Calculated properties

Crystal & Space group & Functional & Cell volume [Å³] & Number of formula units Z \\
\hline
cubic Ti4CoIr3Sb4 & #215 & LAK & 229.9 & 1 \\